Task: estimate the DFT-r2SCAN result for TaSc5N6 [C2/m, No. 12].
Answer: density of states at the Fermi energy 0.19 per eV per atom

Task: estimate the DFT-PBEsol result for Ag2AuS2 [I4/mmm, No. 139].
Answer: density of electronic states g(E) within roughly 0.2 eV on either side of the Fermi level 0.197 states/eV per atom

Q: What does DFT-r2SCAN give for Cu2PdMg2 [R-3m, No. 166]?
A: The mean Bader charge on magnesium atoms is 1.56 e, the mean Bader charge on palladium atoms is -1.70 e and the mean Bader charge on copper atoms is -0.71 e.

Q: What does r2SCAN+SOC give for Sc4YLa3Sb4 [I4mm, No. 107] (shear strain of +5.4% between the [001] and [100] directions)?
A: The density of electronic states g(E) within roughly 0.4 eV on either side of the Fermi level is 0.972 states/eV per atom, the energy difference ΔE with respect to the unstrained lattice is 8.433 meV atom⁻¹ and the stress in shear is 1.748 GPa.

Task: estimate the PBEsol + SOC result for cubic Bi2Pt.
Answer: Tc with μ* = 0.10 0.00 K and Tc with μ* = 0.16 0.00 K

Q: What does DFT-r2SCAN give for Ca2Ag8ZnHg [P-6m2]?
A: The volume per atom is 21 Å3/atom.

Task: estimate the DFT-r2SCAN result for NiMgAs [Pnma, No. 62].
Answer: ρλ product along the least favorable axis 37.9 ×10⁻¹⁶ Ω m²

Q: What does DFT-r2SCAN give for Ga4Pd3NiSr2 [P-4m2, No. 115]?
A: The per-atom electron population of the occupied Ga(4p) states is 2.3 and the Ga 4p-band center vs. EF (occupied states) is -2.66 eV.

Q: What does r2SCAN+rVV10 give for melt-quenched amorphous In0.75Sn0.25Ox (remark: a learned potential made the glass)?
A: The material density is 6.81 g cm⁻³.

Task: estimate the r2SCAN + SOC result for mobile holes (h⁺) in TaGaSr2O6 [I4/m, No. 87].
Answer: (S²σ/τ)_max at room temperature 30 ×10¹⁰ W/(m K² s), (S²σ/τ)_max at T = 600 K 59 ×10¹⁰ W/(m K² s) and (S²σ/τ)_max at T = 900 K 74 ×10¹⁰ W/(m K² s)

Q: What does DFT-r2SCAN give for a (103)-oriented surface of Ti2LiN3 [Immm, No. 71]?
A: The surface energy is 1.2 J/m2.

Q: What does r2SCAN with HSE06 band edges give for a Sn-for-C substitution in 3C-SiC?
A: The unpaired electron number in the q = +1 state is 1 and the unpaired electron number in the q = 0 state is 0.00.

Q: What does r2SCAN with HSE06 band edges give for interstitial Li in NaBH4 [P42/nmc] (remark: further charges may be stable)?
A: The 300 K emission peak width (FWHM) for capture of a VBM hole by the 0 charge state is 0.73 eV.

Q: What does r2SCAN+rVV10 give for NpAgLi2Cl8 [P-1, No. 2]?
A: The CBM effective mass is 2.80 m_0.

Task: estimate the DFT-r2SCAN result for Al2FeY [Cmcm, No. 63] (remark: metallic, and in good metals electrons carry most of the heat).
Answer: ratio of bulk to shear moduli (K/G) 1.67, longitudinal speed of sound 5.88 km/s, S-wave velocity VS 3.39 km/s, average sound velocity 3.77 km/s, θ_Debye 425 K and minimal lattice thermal conductivity (k_min) 1.0 W/mK

Q: What does r2SCAN+U shifted to the HSE06 gap give for FeCuGdBaO5 [P4mm, No. 99]?
A: The direct absorption onset at α = 1 μm⁻¹ is 3.23 eV, the computed offset of the absorption onset above the band gap is 0.54 eV, the direct absorption onset at α = 10 μm⁻¹ is 3.32 eV, the α_direct at λ = 589 nm is 0.00 per μm and the ideal solar cell efficiency η (thickness L = 0.5 μm, direct absorption) is 2.1 %.